[r²SCAN+rVV10] La2SbTe in R-3m, rhombohedral: interband ε_2 at 3 eV = 8.3, interband ε_2 at 5 eV = 9.2
[rVV10] GePTe3 in R-3, rhombohedral, (0001) in-plane biaxial strain of +1.5%: strain energy per atom = 2.884 meV atom⁻¹, average in-plane stress (σ_xx + σ_yy)/2 (tensile > 0) = 0.974 GPa
[r2SCAN] Bi2CrO6 in Aea2, orthorhombic: Kurtz–Perry effective second-harmonic generation coefficient d_KP = 6.56 pm/V, largest second-harmonic generation d coefficient for all-parallel polarisations = 10.7 pm/V, Miller's delta = 0.042 pm/V
[HISS] Mg2Pd2Sn in Immm: lowest optical phonon frequency at Γ (imaginary shown as negative) = 49.05 cm-1